Calculated properties

Crystal  Space group  System  Theory  Adsorption energy of N by RPBE [eV]
D03 Fe3Co  Fm-3m  (110) surface, slab: large  RPBE  -0.72
Sc2SbS  No. 62  (111) slab  RPBE  -0.77